We ran DFT-r2SCAN on tetragonal AsLa₂Rh₄Sn₃ (space group #115) and found that its average volume of lanthanum atoms by Bader partitioning is 22.3 Å³, its average volume of rhodium atoms by Bader partitioning is 21.5 Å³, its average volume of tin atoms by Bader partitioning is 20.5 Å³ and its average volume of arsenic atoms by Bader partitioning is 19.6 Å³.
When monoclinic Br₅CsHg₂ (space group #11) is calculated with r2SCAN+rVV10, the frequency of the lowest-lying optic mode at the zone centre is 17 cm-1 and the ω_max(Γ) with LO–TO splitting is 254 cm-1.
When Mg2GaSbO6 (space group R3) is calculated with DFT-r2SCAN, the atomic volume is 10 Å³ per atom.
When CaTiO₃ on top of 4H-SiC is calculated with r2SCAN with hybrid band edges (remark: a learned potential made the glass), the hole barrier height is 2.74 eV.
When trigonal AlGa₂N₂P (space group #156) (-2% (11-20) biaxial strain) is calculated with DFT-r2SCAN, the lattice parameter a is 3.322 Å, the lattice parameter c is 8.287 Å, the crystal density is 4.650 g/cc, the mean nearest-neighbor separation is 1.990 Å, the minimum first-shell distance around Ga is 1.932 Å and the longest Ga bond length in the first coordination shell is 2.019 Å.
When TiSnO4 (space group Cm) is calculated with r2SCAN shifted to the HSE06 gap, the n at 589 nm along the indicatrix axis 26° from the crystallographic c axis is 2.14, the RI at 589 nm (along b) is 2.18 and the refractive index at 589 nm in a direction 48° from the a axis is 2.31.
When tetragonal AgCu₅P (space group #123) (+1.2% (100) biaxial strain) is calculated with vdW-DF2, the atomic volume is 15 Å³ per atom.
We ran DFT-r2SCAN on the (101) surface of orthorhombic CaZn₂ (space group #74) (outermost layer Ca, subsurface 2 Zn) and found that its directionally averaged tensile surface stress is 0.4 N/m.